Simulation summary

Task: estimate the r2SCAN result for tetragonal La$_3$Ga$_4$Cl [I4/mcm].
Answer: highest phonon energy 33 meV

Q: What does r2SCAN give for orthorhombic ZrRhPtAu [Pmmm]?
A: The elastic constant (C11) is 324 GPa, the elastic constant (C12) is 170 GPa, the elastic constant (C13) is 168 GPa, the elastic constant (C22) is 314 GPa, the elastic constant (C23) is 153 GPa and the elastic constant (C33) is 313 GPa.

Q: What does LDA give for Ga5AlP3N3 [P3m1] (remark: doubtful: it includes the strain energy of another functional's geometry)?
A: The formation energy is -0.37 eV per atom.

Q: What does r²SCAN+D3(BJ) give for monoclinic SnPt$_3$S$_8$ [C2/m]?
A: The lattice constant a is 22.37 Å, the lattice constant b is 3.575 Å, the lattice constant c is 6.183 Å, the density is 6.706 g/cm³, the mean distance to the nearest neighbour is 2.404 Å and the β of the conventional cell is 105.9 °.

Q: What does r2SCAN give for trigonal TiVGaN [P-3m1]?
A: The resistivity times mean free path along worst axis is 37.5 ×10⁻¹⁶ Ω m².

Q: What does HSE06 give for rhombohedral TlBa$_2$ReO$_6$ [R-3]?
A: The theoretical band gap is 2.29 eV.

Task: estimate the r2SCAN result for orthorhombic Ca$_2$MoCu [Pmma].
Answer: volume 24.9 Å³ per atom

Q: What does AM05 give for Mn2CoIn [P4mm] (remark: doubtful)?
A: The volume is 13.2 Å³ per atom.

Q: What does r2SCAN give for hexagonal CaLaGa [P6$_3$/mmc]?
A: The electrons per atom (filled shells, La 5d) is 2.5, the band centre from the Fermi level (filled shells, La 5d) is -1.45 eV, the electrons per atom (filled shells, La 4f) is 0.1, the band centre from the Fermi level (filled shells, La 4f) is -0.84 eV, the electrons per atom (filled shells, Ga 4s) is 1.3 and the band centre from the Fermi level (filled shells, Ga 4s) is -5.65 eV.

Q: What does r2SCAN give for tetragonal Sc$_2$MnCo$_5$B$_2$ [P4/mbm] (remark: the magnetic order is undecided)?
A: The net magnetic moment is 0.00 μB per atom.

Q: What does vdW-DF-cx give for orthorhombic Cs$_2$CuCl$_4$ [Pnma]?
A: The isotropic shear modulus is 4.89 GPa, the isotropic Young's modulus is 13.1 GPa, the isotropic Poisson's ratio is 0.335, the elastic constant C11 is 23.4 GPa, the elastic constant C12 is 5.5 GPa and the elastic constant C13 is 10.2 GPa.

Q: What does r2SCAN give for Y4Al4O11 [P1] (remark: signs depend on the cell's orientation)?
A: The second-harmonic coefficient (d32) is 4.33 pm/V, the second-harmonic coefficient (d16) is 3.50 pm/V, the second-harmonic coefficient (d14) is 2.92 pm/V, the second-harmonic coefficient (d33) is -2.72 pm/V, the second-harmonic coefficient (d12) is 2.17 pm/V and the second-harmonic coefficient (d22) is -2.01 pm/V.